First-principles data

Task: estimate the r2SCAN+U result for NiMnP$_{2}$O$_{7}$ (C2).
Answer: Ni RMS displacement per axis at 0 K 0.041 Å, Mn RMS displacement per axis at 0 K 0.048 Å, P RMS displacement per axis at 0 K 0.039 Å and O RMS displacement per axis at 0 K 0.058 Å

Task: estimate the r2SCAN with HSE06 band edges result for the point defect V$_{\mathrm{F}}$ in KSc$_{2}$F$_{7}$ (Cmmm) (site 8q at 0.19 0.14 0.5) (remark: further charges may be stable).
Answer: unpaired-electron count n$_{unp}$ at a net charge of +1 0.00 and unpaired-electron count n$_{unp}$ at a net charge of 0 1